Zr3RuC in P4/mmm; DFT (PBEsol); total spin moment per formula unit 0.00 μB
A15 V3Ga; r2SCANh (remark: in its own antiferromagnetic order); total spin moment per formula unit 0.00 μB
Ba3CoNb2O9 in P-3m1; r2SCAN+U; total spin moment per formula unit 0.00 μB
Mn5N in P-6m2; DFT (PBEsol); total spin moment per formula unit 0.00 μB